With DFT (r2SCAN), we obtain for marcasite-type NiSe2 in Pnnm a vibrational free energy (50 K) of 29 meV/atom, a vibrational free energy (100 K) of 26 meV/atom, a vibrational free energy (200 K) of 7 meV/atom, a vibrational free energy (298 K) of -22 meV/atom, a vibrational free energy (600 K) of -157 meV/atom and a vibrational free energy (1000 K) of -394 meV/atom.
With r²SCAN+rVV10 with HSE06 band edges, we obtain for Ga vacancy in Ga4SbAs3 in P-43m (remark: further charges may be stable) a unpaired electrons (charge +1) of 0.00, a unpaired electrons (charge -1) of 0.00, a unpaired electrons (charge -2) of 1 and a unpaired electrons (charge -3) of 0.00.
Calculations on the (110) surface of BaSrMgIn in F-43m (8.8 Å film) with r²SCAN+D3(BJ) (remark: doubtful) yield a density of states within about 0.2 eV of the Fermi level of 0.875 states/eV per atom.
With DFT (r2SCAN), we obtain for CuMgY in P-62m a shear modulus of 22.0 GPa, a Young's modulus of 59.2 GPa, a Poisson ratio of 0.34, a density of 4.59 g/cm³, a hydrostatic bulk modulus of 63.2 GPa and a universal anisotropy index of 1.4.
Calculations on O4SmV in I41/amd (temp. 300 K) with DFT (r2SCAN) yield a frequency below which heat is carried in 100 nm grains (50%) of 73 cm-1 and a frequency below which heat is carried in 100 nm grains (90%) of 259 cm-1.
Calculations on Cu8InY3 in R3m with DFT (r2SCAN) yield an interband ε2 (3 eV) of 12 and an interband ε2 (5 eV) of 7.6.
Calculations on MnNpO6Rb in P312 with DFT (r2SCAN) yield a magnetic moment of 0.00 μB per atom.
With r²SCAN+rVV10, we obtain for Hg2TeS in I-42d a states at Fermi level with spin-orbit coupling of 0.001 per eV per atom.